When P42/nmc ZrO2(001) on Fd-3m Ca2Ta2O7(110), fit 3 is calculated with r2SCAN+rVV10, the work of separation is 1.23 J/m², the shortest distance across is 2.00 Å and the interface dipole is 1.13 eV.
We ran r²SCAN on Hf<sub>2</sub>FeZn (P4/mmm, No. 123) and found that its field gradient Vzz (Hf) is 1.44 ×10²¹ V/m², its field gradient's asymmetry (Hf) is 0.00, its quadrupole coupling size (Hf) is 117 MHz, its highest NQR line (Hf) is 25.1 MHz, its field gradient Vzz (Fe) is 0.77 ×10²¹ V/m² and its field gradient's asymmetry (Fe) is 0.00.
When Rb₃KZn₂Pb₂ (Pm, no. 6) (biaxially strained by -0.75% in the (001) plane) is calculated with r²SCAN (remark: doubtful), the mean electron effective mass is 0.33 m_e.
When HfPd12Al3 (P4/mmm) is calculated with r²SCAN, the interband ε2 (0.5 eV) is 55, the interband ε2 (0.75 eV) is 39, the interband ε2 (1 eV) is 25, the interband ε2 (1.25 eV) is 22, the interband ε2 (1.5 eV) is 22 and the interband ε2 (2 eV) is 35.
We ran r²SCAN on LuMo<sub>2</sub>O<sub>7</sub>F (P2/c, No. 13) and found that its field gradient Vzz (Lu) is -8.09 ×10²¹ V/m², its field gradient's asymmetry (Lu) is 0.29, its quadrupole coupling size (Lu) is 683 MHz, its highest NQR line (Lu) is 145 MHz, its field gradient Vzz (Mo) is 11.2 ×10²¹ V/m² and its field gradient's asymmetry (Mo) is 0.87.
When ThMgAl<sub>44</sub>Si<sub>14</sub> (P4/m, No. 83) is calculated with PBEsol, the density is 3.15 g/cm³, the energy above competing phases is 104 meV/atom and the states at Fermi level is 0.41 per eV per atom.
We ran r²SCAN on ScMn<sub>2</sub>C<sub>2</sub> (Fddd, No. 70) and found that its magnetisation is 0.54 T and its spin polarisation at Fermi level is 11 %.
When Sc<sub>4</sub>Ni<sub>2</sub>C<sub>5</sub> (Pmm2, No. 25) is calculated with isotropic Eliashberg theory in r2SCAN, the superconducting temperature by isotropic Eliashberg theory is 0.0 K.